{"compound": "Nb", "method": "AM05", "cell volume [Å³]": 34.94, "number of atoms in the cell": 2}
{"compound": "Ti2RhPt", "space_group": "P4/mmm", "method": "MACE-MPA-0 (machine-learned potential)", "cell volume (4 atoms) [Å³]": 61.29}
{"compound": "HfVO4", "space_group": "I41md", "method": "GGA-PBE", "cell volume [Å³]": 273.1, "number of atoms in the cell": 24}
{"compound": "HoZrSb", "space_group": "I4/mmm", "method": "r2SCAN+rVV10", "cell volume (Z = 4) [Å³]": 296.5, "volume per atom [Å³]": 24.71}
{"compound": "Ba4Sb3", "space_group": "I-43d", "method": "r2SCAN+rVV10", "cell volume (Z = 4) [Å³]": 1139}
{"compound": "SrNbO2Se", "space_group": "P4/mmm", "method": "AM05", "cell volume (Z = 1) [Å³]": 85.85}
{"compound": "GeC", "space_group": "R3m", "method": "PET-MAD-S 1.6 (machine-learned potential)", "cell volume (hexagonal axes) [Å³]": 643.7, "number of atoms in the cell": 54}
{"compound": "NaClF6", "space_group": "R-3", "method": "r²SCAN", "cell volume (hexagonal axes, Z = 3) [Å³]": 300.7, "volume per atom [Å³]": 12.53}